Computed values

SevenNet-l3i5 (machine-learned potential) run on Cu1 Eu1 P1 (#194) finished: conventional cell volume = 117.8 Å³, number of atoms in the cell = 6
Stillinger-Weber (force field) run on S1 Zn1 (#160) finished: conventional cell volume (hexagonal axes, 24 atoms) = 474.0 Å³, volume per atom = 19.75 Å³
PET-OMat-S (machine-learned potential) run on Al2 Ca1 Ge2 (#129) finished: cell volume V (10 atoms) = 216.4 Å³, volume per atom = 21.64 Å³
r2SCAN run on Mg2Y (Fd-3m) finished: unit-cell volume (Z = 8) = 623.0 Å³, volume per atom = 25.96 Å³
PET-OMat-S (machine-learned potential) run on Ca1 O3 Pd1 (#148) finished: unit-cell volume (hexagonal axes) = 386.8 Å³, number of formula units Z = 6
MACE-MPA-0 (machine-learned potential) run on Co4 Hf1 Si4 Zr1 (#12) finished: unit cell volume = 270.6 Å³, number of formula units Z = 2
r2SCAN run on Ba1 Fe1 Te3 (#29) finished: cell volume = 2650 Å³, number of formula units Z = 16, volume per atom = 33.13 Å³
r2SCAN run on Li1 O4 V2 (#26) finished: unit cell volume = 136.1 Å³, number of atoms in the cell = 14, volume per atom = 9.720 Å³
HSE06 run on La1 O1 P1 Zn1 (#129) finished: unit cell volume = 145.6 Å³, number of atoms in the cell = 8
GFN1-xTB (tight binding) run on Al3 As2 In2 P3 (#8) finished: volume of the unit cell = 464.3 Å³, number of formula units Z = 2
PBE run on Pb1 Te2 Zn1 (#186) finished: unit-cell volume (8 atoms) = 302.9 Å³
PET-OMat-S (machine-learned potential) run on rutile MnF2 (#136) finished: unit cell volume (6 atoms) = 82.83 Å³, volume per atom = 13.80 Å³
r2SCAN run on Au4 Ca1 Cu2 (#139) finished: unit cell volume = 246.7 Å³, number of formula units Z = 2
rSCAN run on C3 Ca2 Sc1 (#71) finished: unit cell volume (Z = 2) = 202.0 Å³
r²SCAN+rVV10 run on Ga1 In1 N2 (#156) finished: cell volume V = 53.39 Å³, number of formula units Z = 1, volume per atom = 13.35 Å³
MACE-MPA-0 (machine-learned potential) run on Cu1 Se7 Sn1 Y3 (#173) finished: volume of the conventional unit cell (24 atoms) = 597.3 Å³